DFT results

tetragonal Co3 Fe13 [P4/mmm, No. 123]
functional: PET-OMat-S (machine-learned potential)
unit cell volume (Z = 1): 183.9 Å³
volume per atom: 11.49 Å³

orthorhombic Hf2 Ir1 Si2 [Immm, No. 71]
functional: r2SCAN
cell volume V (10 atoms): 162.3 Å³

hP12-WB2 [P63/mmc]
functional: HISS
unit cell volume (Z = 4): 107.5 Å³

rhombohedral B4C [R-3m]
functional: rev-vdW-DF2
conventional cell volume (hexagonal axes, 45 atoms): 332.6 Å³

hexagonal Ac1 Ca1 Ni4 [P6/mmm, No. 191]
functional: r2SCAN
conventional cell volume: 114.8 Å³
number of formula units Z: 1

orthorhombic Ba1 S2 [Cmcm, No. 63]
functional: PET-OMat-S (machine-learned potential)
cell volume: 403.9 Å³
number of formula units Z: 4

cubic Ga1 Mg1 Rh1 Ti1 [F-43m, No. 216]
functional: r2SCAN+rVV10
conventional cell volume: 236.5 Å³
number of atoms in the cell: 16
volume per atom: 14.78 Å³

orthorhombic Cu2 In11 La5 Ni4 [Cmmm, No. 65]
functional: r2SCAN
volume of the unit cell (44 atoms): 980.3 Å³